DFT results

When Li3N [P6/mmm] is calculated with r2SCAN+D3, the unit cell volume is 42.20 Å³, the number of atoms in the cell is 4 and the volume per atom is 10.55 Å³.

When Sr2Sn3O8 [C2/m] is calculated with PBEsol, the unit cell volume (Z = 2) is 388.5 Å³.